Computed values

LDA predicts that Se2F (C2/m) has an isotropic Poisson ratio (VRH) of 0.278.